rhombohedral CrSiSe3 (R-3); r2SCAN+rVV10; exfoliation energy: 18.4 meV/Å²; exfoliation energy: 62 meV/atom; layer ionisation energy: 6.00 eV; layer electron affinity: 4.38 eV
orthorhombic La2Pd2Al (Immm); r²SCAN; plasma frequency: 3.79 eV; rms Fermi velocity: 4.27 ×10⁵ m/s; resistivity times mean free path: 15.4 ×10⁻¹⁶ Ω m²; lowest plasma frequency: 3.65 eV; highest plasma frequency: 3.85 eV; resistivity times mean free path along best axis: 14.2 ×10⁻¹⁶ Ω m²
Ba3InNb2O9 (P-3m1); HSE; calculated band gap: 0.00 eV
MnCr2Te4 (Fd-3m); r2SCAN+rVV10; magnetisation: 0.68 T; spin polarisation at Fermi level: 100 %
NaFeGe2O6 pyroxene, 600 K; r2SCAN+U; cubic forces at classical thermal displacements percent of harmonic: 22; four phonon percent of heat carrying phonons scattering: 28; tunnelling percent of conductivity: 39
Cs3Nb2Br9 (P63/mmc), (0001) surface, ending in Cs over 3 Br; r2SCAN+rVV10; surface energy: 0.18 J/m²
monoclinic Ga2O3, Li–Be complex (Li_Ga–Be_Ga); HSE; net spin moment (charge 0): 1 μB; net spin moment (charge -1): 0 μB; net spin moment (charge -2): 1 μB; net spin moment (charge -3): 0 μB
SrY2S4 (I-42d); HSE; calculated least direct gap: 3.14 eV; calculated band gap with spin-orbit coupling: 3.10 eV [experiment: SrY2S4 (orthorhombic, Pnma): band gap 3.1 eV]
orthorhombic Sm6Co2In (Immm); r²SCAN; elastic constant (C11): 84.4 GPa; elastic constant (C12): 30.0 GPa; elastic constant (C13): 36.9 GPa; elastic constant (C22): 76.3 GPa; elastic constant (C23): 34.0 GPa; elastic constant (C33): 67.1 GPa
monoclinic Nb6Mo (C2/m); r²SCAN; elastic constant (C11): 253 GPa; elastic constant (C12): 147 GPa; elastic constant (C13): 152 GPa; elastic constant (C22): 272 GPa; elastic constant (C23): 140 GPa; elastic constant (C33): 261 GPa
W(110) on MgF2(101) (rutile structure); r2SCAN+rVV10; spacing: 2.15 Å
tetragonal RuCuZn2 (I4/mmm), (114) facet; r²SCAN; work function: 4.69 eV
rhombohedral La16Bi15GaO48 (R3); B3LYP; net magnetic moment: 0.00 μB per atom
monoclinic Tl2TiS3 (P21/m); r2SCAN+rVV10; electron mass within layers: 1.3 m_e; electron density of states mass: 3.1 m_e; effective density of conduction states at 300 K: 1.4e+20 per cm³; distance to the next conduction band: 0.06 eV; hole mass: 0.47 m_e; hole mass within layers: 0.36 m_e
YMo2SiC (Cmcm); r²SCAN; unscreened plasma energy of free electrons: 3.23 eV; least unscreened plasma energy over polarisations: 1.84 eV; lowest plasmon: 17.60 eV; sunlight absorbed by an opaque piece: 44 %; daylight through a 10 nm film: 26 %; width of hyperbolic range: 0.05 eV
α-SnSe (Pnma); r2SCAN+D3; isotropic shear modulus: 19.0 GPa; isotropic Young's modulus: 46.1 GPa; isotropic Poisson's ratio: 0.212; elastic constant C11: 50.3 GPa; elastic constant C12: 8.7 GPa; elastic constant C13: 13.7 GPa [experiment: shear modulus 16 GPa (α), Young's modulus 26.4 GPa (ultrasonic pulse echo), Poisson's ratio 0.22 (α)]
trigonal Rb3CeNb2O8 (P-3m1); r2SCAN+U; electron mass (in the ab plane): 1.4 m_e; electron mass (along c): 2.8 m_e
rutile (TiO2), Nb–Al complex (Nb_Ti–Al_Ti); r²SCAN (remark: sensitive to the host's soft mode); binding energy (positive if they attract) (Al_Ti(-1) + Nb_Ti(+1) → Al_Ti–Nb_Ti(0)): 0.02 eV
orthorhombic Ti4SiN2 (Cmcm); r²SCAN; mean Bader charge (Ti): 1.38 e; mean Bader charge (Si): -1.77 e; mean Bader charge (N): -1.88 e
orthorhombic AuSn2 (Pnnm); r²SCAN; resistivity times mean free path along worst axis: 27.1 ×10⁻¹⁶ Ω m²
tetragonal PdCu9Au2 (P4/mmm); r²SCAN; states at the Fermi level: 0.22 per eV per atom
rhombohedral InGa4N2As3 (R3m); r²SCAN; volume: 18.9 Å³ per atom
wurtz-stannite Li2CdSnS4, Sn on the Li site; r2SCAN with HSE06 band edges; zero phonon line (electron capture at charge +2): 1.99 eV; relaxation energy (electron capture at charge +2): 0.66 eV; mean phonon energy (electron capture at charge +2): 30 meV; lower bound on the Huang Rhys factor (electron capture at charge +2): 21.8; classical barrier to nonradiative capture (electron capture at charge +2): 0.67 eV; emission peak if radiative (electron capture at charge +2): 1.33 eV
TiPd6Cu5 (Cmmm); r²SCAN; plasma frequency: 4.25 eV; rms Fermi velocity: 5.25 ×10⁵ m/s; resistivity times mean free path: 15.4 ×10⁻¹⁶ Ω m²; lowest plasma frequency: 3.78 eV; highest plasma frequency: 4.68 eV; resistivity times mean free path along best axis: 13.1 ×10⁻¹⁶ Ω m²